MACE-MPA-0 (machine-learned potential) run on Cu₂GaVS₄ (I-4) finished: conventional cell volume (Z = 2) = 307.1 Å³, volume per atom = 19.19 Å³
r2SCAN+D4 run on Ti2PTe2 (R-3m) finished: conventional cell volume (hexagonal axes) = 334.9 Å³, number of formula units Z = 3
rVV10 run on Zr₂TiSe₆ (C2/m) finished: conventional cell volume (18 atoms) = 448.6 Å³
PBEsol run on Fr₄BiAsSb₄ (Fmm2) finished: conventional cell volume (40 atoms) = 1918 Å³
r2SCAN+rVV10 run on Au₅Pb (F-43m) finished: conventional cell volume = 475.9 Å³, number of atoms in the cell = 24
PBEsol run on In₂SnSe (I-42d) finished: conventional cell volume = 521.2 Å³, number of formula units Z = 4
BEEF-vdW run on LaPtGaN (P4/nmm) finished: conventional cell volume (8 atoms) = 145.4 Å³
optPBE-vdW run on Mg₂CdZnO₄ (P3m1) finished: conventional cell volume (8 atoms) = 107.3 Å³
r2SCAN run on CaMgAu₂Al (I-4m2) finished: conventional cell volume = 211.6 Å³, number of atoms in the cell = 10, volume per atom = 21.16 Å³
r2SCAN run on HfPdAs (I4/mmm) finished: conventional cell volume = 205.1 Å³, number of atoms in the cell = 12
r2SCAN run on La₃GaO (Pm-3m) finished: conventional cell volume (Z = 1) = 125.6 Å³
r2SCAN+rVV10 run on Sc2TcNi (Fm-3m) finished: conventional cell volume (16 atoms) = 255.0 Å³
r2SCAN run on Cu8In2SnPbSb4 (Cmmm) finished: conventional cell volume = 632.5 Å³, number of atoms in the cell = 32
PBEsol run on Ta2PtSiGe (I4/m) finished: conventional cell volume (40 atoms) = 612.9 Å³, volume per atom = 15.32 Å³
r2SCAN run on MgHfIrPd (F-43m) finished: conventional cell volume (16 atoms) = 263.5 Å³
r2SCAN run on Ba₃RhSe₅ (P-62c) finished: conventional cell volume (36 atoms) = 1025 Å³
optPBE-vdW run on SrLaAg₂Sb₂ (P-3m1) finished: conventional cell volume = 170.3 Å³, number of atoms in the cell = 6
rVV10 run on TaNb₅C₃Se₆ (Cm) finished: conventional cell volume (30 atoms) = 538.0 Å³
r2SCAN run on In₂SiO₅ (P2₁/c) finished: conventional cell volume = 422.7 Å³, number of formula units Z = 4, volume per atom = 13.21 Å³
r2SCAN run on SrFe2P2 (I4/mmm) finished: conventional cell volume = 177.2 Å³, number of formula units Z = 2
PBEsol run on CsRbF₄ (P4/mmm) finished: conventional cell volume = 116.7 Å³, number of formula units Z = 1, volume per atom = 19.45 Å³
PBEsol run on LiSmTe₂ (R-3m) finished: conventional cell volume (hexagonal axes, 12 atoms) = 342.7 Å³, volume per atom = 28.56 Å³
PBEsol run on corundum-type gallium(III) oxide finished: conventional cell volume (hexagonal axes) = 292.1 Å³, number of atoms in the cell = 30
r2SCAN run on Zr₄BN₃ (Pm-3m) finished: conventional cell volume = 101.0 Å³, number of atoms in the cell = 8